Calculated properties

compound; symmetry; theory; computed onset energy in excess of the band gap E_g [eV]; lowest photon energy with direct absorption coefficient α_dir ≥ 10 μm⁻¹ [eV]; linear absorption coefficient (direct transitions, 589 nm) [per μm]; ideal solar cell efficiency for a 0.5 μm thick absorber with direct absorption only [%]
AgBiSCl2; Cmcm; r²SCAN shifted to the HSE06 gap+SOC; 0.38; 2.54; 2.3; 20.8
CsBiSeS; R3m, no. 160; r²SCAN shifted to the HSE06 gap+SOC; 0.46; 2.02; 14; 19.1
Ca₂MgRhO₆; P2₁/c, no. 14; r²SCAN shifted to the HSE06 gap; 0.22; 1.87; 60; 27.2
BaAgTaSe₄; P2₁/m, no. 11; r²SCAN+rVV10 shifted to the HSE06 gap; 0.07; 2.77; 0.00; 12.2
BaIn2P2; R-3m; r²SCAN+rVV10 shifted to the HSE06 gap; 0.30; 2.04; 11; 18.8
AgAlTeS; Cc; r²SCAN+rVV10 shifted to the HSE06 gap; 0.25; 3.48; 0.00; 9.6
Ca₃Th₂ZrN₆; C2/m, no. 12; r²SCAN shifted to the HSE06 gap; 0.17; 2.54; 0.00; 18.1
Ba₂InBiO; P2₁/m, no. 11; r²SCAN shifted to the HSE06 gap+SOC; 0.08; 1.38; 34; 8.3
SrAuScTe₃; Cmcm, no. 63; r²SCAN+rVV10 shifted to the HSE06 gap; 0.22; 2.08; 11; 23.5
C₁₀H₄O₂S₂; P2₁/c, no. 14; r²SCAN+rVV10 shifted to the HSE06 gap; 0.27; 2.90; 0.00; 7.5
lanthanum hexaferrite; P6₃/mmc, no. 194; r²SCAN+U shifted to the HSE06 gap; 0.38; 3.04; 0.68; 14.6
Cs₅SiP₃; Pnma, no. 62; r²SCAN+rVV10 shifted to the HSE06 gap; 0.31; 2.37; 3.7; 21.2